First-principles data

r²SCAN with HSE06 band edges predicts that a neodymium interstitial in NdB3O6 in No. 15 (at the allowed chemical potentials that minimize its formation energy) has an E_f(q = +3, E_F = E_VBM) of -4.59 eV, an E_f(q = +2, E_F = E_VBM) of -0.44 eV, an E_f(q = 0, E_F = E_VBM) of 8.44 eV, an E_f(q = -1, E_F = E_VBM) of 14.60 eV and an E_f(q = -2, E_F = E_VBM) of 20.86 eV.
r2SCAN gives GaRuEu in No. 129 a plasma frequency of 3.05 eV, a root mean square (RMS) electron velocity on the Fermi surface of 2.63 ×10⁵ m/s, a ρλ of 16.5 ×10⁻¹⁶ Ω m², a minimum plasma frequency of 2.52 eV, a plasma frequency along the direction where it is highest of 3.28 eV and a ρλ along the most favorable axis of 15.0 ×10⁻¹⁶ Ω m².